Crystal, Space group, Theory, Result
SrPdCuGa, R3m, r2SCAN, mean Bader atomic volume of strontium 21.1 Å³; mean Bader atomic volume of palladium 25.4 Å³; mean Bader atomic volume of copper 19.4 Å³; mean Bader atomic volume of gallium 20.6 Å³
SbP3O9, C2221, r2SCAN, mean Bader atomic volume of antimony 16.3 Å³; mean Bader atomic volume of phosphorus 2.9 Å³; mean Bader atomic volume of oxygen 16.1 Å³
PtAgAu6, P4/mmm, r2SCAN, mean Bader atomic volume of platinum 17.5 Å³; mean Bader atomic volume of silver 15.0 Å³; mean Bader atomic volume of gold 17.5 Å³
Sr3Ir4Si4, I-43m, r2SCAN, mean Bader atomic volume of strontium 17.8 Å³; mean Bader atomic volume of iridium 25.6 Å³; mean Bader atomic volume of silicon 15.1 Å³